First-principles data

Li2CoSnS4 (Pc) by r2SCAN meta-GGA => E_above_hull 0.0 meV atom⁻¹, cohesive energy per atom 3.79 eV/atom, density 3.13 g/cm³, SOC-corrected formation energy -0.918 eV/atom; vs measured: density 3.139 g/cm³ (monoclinic, calculated from X-ray cell)
CaZnOSe (Pca21) by r2SCAN meta-GGA => E_above_hull 116 meV atom⁻¹, cohesive energy per atom 4.15 eV/atom, density 4.20 g/cm³
orthorhombic Li2Ga2GeS6 (Fdd2) by r2SCAN meta-GGA => E_above_hull 33 meV atom⁻¹, cohesive energy per atom 3.71 eV/atom, density 2.89 g/cm³
orthorhombic TbB3O6 (Pbcn) by r2SCAN meta-GGA (remark: 4f levels left out) => E_above_hull 26 meV atom⁻¹, density 4.88 g/cm³
monoclinic Rb3CeY2O6 (C2/m) by r2SCAN+U => E_above_hull 7 meV atom⁻¹, density 5.22 g/cm³
trigonal Fr2NpF6 (P-3m1) by r2SCAN meta-GGA => E_above_hull 0.0 meV atom⁻¹, density 6.69 g/cm³
triclinic CuU3O10 (P-1) by r2SCAN+U => E_above_hull 0.0 meV atom⁻¹, density 7.55 g/cm³, SOC-corrected formation energy -3.030 eV/atom
triclinic C15H11IO2S (P-1) by r2SCAN+rVV10 => E_above_hull 240 meV atom⁻¹, cohesive energy per atom 5.11 eV/atom, density 1.93 g/cm³, SOC-corrected formation energy -0.053 eV/atom
trigonal BaZr(AsO4)2 (P-3) by r2SCAN meta-GGA => E_above_hull 14 meV atom⁻¹, cohesive energy per atom 5.39 eV/atom, density 4.47 g/cm³
triclinic Sr10Mg5WMo4O30 (P-1) by r2SCAN meta-GGA => E_above_hull 0.0 meV atom⁻¹, cohesive energy per atom 5.77 eV/atom, density 5.52 g/cm³, SOC-corrected formation energy -2.921 eV/atom
Rb2Pb2O3 (I213) by r2SCAN meta-GGA => E_above_hull 0.0 meV atom⁻¹, cohesive energy per atom 3.63 eV/atom, density 6.25 g/cm³, SOC-corrected formation energy -1.340 eV/atom
RbLi3Np2S6 (C2/m) by r2SCAN+rVV10 => E_above_hull 93 meV atom⁻¹, cohesive energy per atom 4.46 eV/atom, density 4.40 g/cm³, SOC-corrected formation energy -1.602 eV/atom
triclinic Cs3Pb2P7O21 (P-1) by r2SCAN meta-GGA => E_above_hull 0.0 meV atom⁻¹, cohesive energy per atom 5.07 eV/atom, density 4.18 g/cm³, SOC-corrected formation energy -2.288 eV/atom
K2PtCl6-type Rb2TeCl6 by r2SCAN+rVV10 => E_above_hull 0.0 meV atom⁻¹, cohesive energy per atom 2.90 eV/atom, density 3.25 g/cm³, SOC-corrected formation energy -1.551 eV/atom; vs measured: density 3.15 g/cm³ (K2PtCl6 type, 298 K, pycnometry), formation enthalpy -1237 kJ/mol, or -1.425 eV/atom (single crystal, 298 K)
monoclinic RbSc2Cl6 (C2/m) by r2SCAN+rVV10 => E_above_hull 21 meV atom⁻¹, cohesive energy per atom 4.32 eV/atom, density 2.42 g/cm³
hexagonal CsPrS2 (P63/mmc) by r2SCAN+rVV10 (remark: 4f levels left out) => E_above_hull 0.0 meV atom⁻¹, density 4.48 g/cm³